DFT results

Compound	Space group	Case	Method	Remark	Result
magnesium indium antimonide (Mg6In5Sb)	P2/m	-	r²SCAN	-	real part of the dielectric constant at a wavelength of 633 nm -20; Im(ε) at 633 nm 23
monoclinic Cu2SnS3	-	Al-on-Sn substitution, under the most favorable growth conditions for the defect	r2SCAN with HSE06 band edges	further charges may be stable	E_f(q = -1, E_F = E_VBM) 0.65 eV
Cs2VI5Cl	Cm	-	r2SCAN+U+rVV10	-	magnitude of e²qQ/h at the V site 6.36 MHz; highest NQR transition frequency for V 1.30 MHz; V_zz(Cl) 8.22 ×10²¹ V/m²; quadrupole asymmetry parameter for chlorine 0.16; magnitude of e²qQ/h at the Cl site 16.2 MHz; highest NQR transition frequency for Cl 8.15 MHz
cesium rubidium silver chloride (CsRbAgCl3)	P21/m	-	r2SCAN+rVV10	-	formation energy -1.7 eV atom⁻¹